VTe4 in P4/nbm by LDA (remark: other calculations of this phase find no net moment) → magnetic moment 1.16 μB per formula unit